DFT results

At the PET-OMat-S (machine-learned potential) level, hexagonal germania shows a unit-cell volume of 129.5 Å³ and a number of formula units Z of 3.
According to r2SCAN+U, Al4Mo6O15 (space group R-3c) has a unit-cell volume (hexagonal axes, Z = 6) of 1570 Å³.
At the r2SCAN+rVV10 level, montroydite (mercury(II) oxide) (space group Pnma) shows a unit-cell volume of 128.8 Å³ and a number of formula units Z of 4.
At the r2SCAN+rVV10 level, BaPt (space group P6_3/mmc) shows a unit-cell volume (Z = 2) of 119.5 Å³.
At the DFT (PBEsol) level, WMoC2 (space group Amm2) shows a unit-cell volume of 163.6 Å³ and a number of formula units Z of 4.
According to revTPSS, MoAg55Al8 (space group P4/mmm) has a unit-cell volume of 1052 Å³ and a number of formula units Z of 1.
At the MACE-MPA-0 (machine-learned potential) level, In2Ga3AlAs6 (space group Cm) shows a unit-cell volume of 615.3 Å³ and a number of atoms in the cell of 24.
At the r2SCAN+D3(BJ) level, SrPd (space group Cmcm) shows a unit-cell volume of 211.4 Å³ and a number of formula units Z of 4.